First-principles data

We ran DFT (r2SCAN) on Sc2ZrRu3Si3 [Amm2, orthorhombic] and found that its cell volume is 279.7 Å³, its number of formula units Z is 2 and its volume per atom is 15.54 Å³.
We ran DFT (r2SCAN) on SrCuZn2 [R3m] and found that its cell volume (hexagonal axes, 12 atoms) is 259.6 Å³ and its volume per atom is 21.63 Å³.
When Hf5In2N3 [R-3m] is calculated with DFT (PBEsol), the cell volume (hexagonal axes) is 459.1 Å³ and the number of atoms in the cell is 30.
When Zr3Ti3Ge2Si [P-62m, hexagonal] is calculated with hybrid DFT (HSE06), the cell volume (9 atoms) is 160.0 Å³.
When PbSnSe2 [R-3m, rhombohedral] is calculated with PET-OMAD-S (machine-learned potential), the cell volume (hexagonal axes, Z = 3) is 328.6 Å³ and the volume per atom is 27.38 Å³.
When TaW2N3 [R32, rhombohedral] is calculated with SOGGA, the cell volume (hexagonal axes, 18 atoms) is 183.6 Å³.
We ran DFT (PBEsol) on H2CuSiO4 [Pm, monoclinic] and found that its cell volume is 60.49 Å³ and its number of atoms in the cell is 8.
When TiSi2O6 [C2, monoclinic] is calculated with LAK, the cell volume is 255.7 Å³, the number of formula units Z is 2 and the volume per atom is 14.20 Å³.